DFT results

Calculations on MnFe2Pb3 in Cmmm with PET-OMat-S (machine-learned potential) yield a VRH shear modulus G of 25.05 GPa, an E_VRH of 64.05 GPa, a Voigt-Reuss-Hill Poisson ratio ν_VRH of 0.279, a polycrystalline longitudinal sound velocity of 2.750 km s⁻¹, a v_t (polycrystal) of 1.524 km s⁻¹ and a Debye temperature Θ_D from the average sound velocity of 185.5 K.
With r2SCAN+U, we obtain for LuCr4Am3O12 in Pm, monoclinic a m_e*[010] of 6.7 mₑ and a conduction-band effective mass along a of 7.1 mₑ.
With r²SCAN, we obtain for a (110)-oriented lithium metaarsenate surface in C2/c, monoclinic (O termination above Li) a surface energy of 0.48 J m⁻².
With HSE06, we obtain for sursassite Mn2Al3Si3O11(OH)3 an a-axis length of 8.664 Å, a b lattice parameter of 5.753 Å, a unit-cell parameter c of 9.690 Å and a beta of 109.32 deg.
With r²SCAN, we obtain for SrIn6Sn2 in P4/mmm, tetragonal a ρλ product along the least favorable axis of 17.3 ×10⁻¹⁶ Ω m².
Calculations on a (01-12)-oriented Pd8InB surface in R-3, rhombohedral with r²SCAN yield a surface energy of 1.60 J m⁻².
Calculations on conduction-band electrons in AgPtF5 in C2/c, monoclinic with r2SCAN+SOC (remark: The undoped crystal's own electrons and holes change the coefficient by 10 μV/K or more up to 10¹⁹ per cm³ at 600 K and up to 10²⁰ at 900 K, and the second set's often at heavier doping and lower temperature too. Those values hang on the gap, and on giving electrons and holes the same relaxation time. r2SCAN usually makes a gap too narrow. HSE06 gives these bands a gap of 1.82 eV) yield a (S²σ/τ)_max at T = 300 K of 22 ×10¹⁰ W/(m K² s), a (S²σ/τ)_max at T = 600 K of 34 ×10¹⁰ W/(m K² s) and a (S²σ/τ)_max at T = 900 K of 42 ×10¹⁰ W/(m K² s).
With r²SCAN, we obtain for Pt2RhGe in Fmmm, orthorhombic an average Bader volume per Pt atom of 16.8 Å^3, an average Bader volume per Rh atom of 14.3 Å^3 and an average Bader volume per Ge atom of 11.2 Å^3.
Calculations on TiIrGa5 in P4/mmm, tetragonal with r²SCAN (remark: metallic, and in good metals electrons carry most of the heat) yield a B/G ratio of 2.97, a longitudinal sound velocity of 4.54 km s⁻¹, a transverse sound velocity of 2.19 km s⁻¹, an average speed of sound of 2.46 km s⁻¹, a Debye temp. of 290 K and a minimum lattice thermal conductivity of 0.78 W/mK.
Calculations on a random alloy of Gd0.75Ho0.25TaO4 in P2/c with r²SCAN yield an enthalpy of mixing of 1.1 meV/atom, a regular-solution interaction parameter of 0.037 eV per shared site, a net spin moment μ_spin not counting the holmium 4f electrons of 0.00 μ_B/atom, a calculated density of 8.96 g/cm3 and an excess volume over the linear Vegard interpolation between end members of 0.0 %.
Calculations on Pnnm NiSb2(101) on P63mc CdS(10-10) with r2SCAN+rVV10 yield a shortest interfacial contact distance of 2.46 Å and a dipole-induced potential shift at the interface of -0.303 eV.
Calculations on RbNaLiBr3 in C2/m, monoclinic with r2SCAN+rVV10 yield a calculated bandgap of 4.73 eV.